PET-OMAD-S (machine-learned potential) gives Ag$_{6}$AsP in No. 123 a conventional cell volume of 132.5 Å³, a number of formula units Z of 1 and a volume per atom of 16.56 Å³.